Sc2S3 (space group Immm), temperature: 300 / Boltzmann equation in r²SCAN / mean lattice thermal conductivity at 300 K by the Boltzmann equation in r2SCAN 10.83 W/(m K) / lattice thermal conductivity in r2SCAN at 300 K in the worst direction 7.61 W/(m K) / ratio of the lattice thermal conductivity in r2SCAN at 300 K in the best direction to that in the worst 1.8 / mean width of the phonons, as a share of their frequency, in r2SCAN at 300 K 1.2 % / share of the lattice thermal conductivity that is tunnelling between modes at 300 K by the Boltzmann equation in r2SCAN 1.61 %
Mg$_{11}$HgAs$_8$ (space group I4$_1$, tetragonal), temperature: 300 / Boltzmann equation in r²SCAN+rVV10 / mean lattice thermal conductivity at 300 K by the Boltzmann equation in r2SCAN 0.99 W/(m K) / lattice thermal conductivity in its worst direction at 300 K by the Boltzmann equation in r2SCAN 0.91 W/(m K) / ratio of the best direction's lattice thermal conductivity to the worst's at 300 K by the Boltzmann equation in r2SCAN 1.14 / mean width of the phonons, as a share of their frequency, in r2SCAN with dispersion forces at 300 K 2.1 % / share of the lattice thermal conductivity that is tunnelling between modes in r2SCAN with dispersion forces at 300 K 34 %
PbHf(BO3)2 (space group R-3), temperature: 300 / Boltzmann equation in r²SCAN / mean lattice thermal conductivity at 300 K by the Boltzmann equation in r2SCAN 2.53 W/(m K) / lattice thermal conductivity in its worst direction at 300 K by the Boltzmann equation in r2SCAN 1.89 W/(m K) / ratio of the best direction's lattice thermal conductivity to the worst's at 300 K by the Boltzmann equation in r2SCAN 1.50 / mean width of the phonons, as a share of their frequency, in r2SCAN at 300 K 3.1 % / share of the lattice thermal conductivity that is tunnelling between modes at 300 K by the Boltzmann equation in r2SCAN 11.69 %
InSnSbO6 (space group P42nm), temperature: 300 / Boltzmann equation in r²SCAN / mean lattice thermal conductivity at 300 K by the Boltzmann equation in r2SCAN 28.01 W/(m K) / lattice thermal conductivity in r2SCAN at 300 K in the worst direction 25.7 W/(m K) / ratio of the best direction's lattice thermal conductivity to the worst's at 300 K by the Boltzmann equation in r2SCAN 1.26 / mean width of the phonons, as a share of their frequency, at 300 K by the Boltzmann equation in r2SCAN 0.84 % / share of the lattice thermal conductivity that is tunnelling between modes at 300 K by the Boltzmann equation in r2SCAN 1.26 %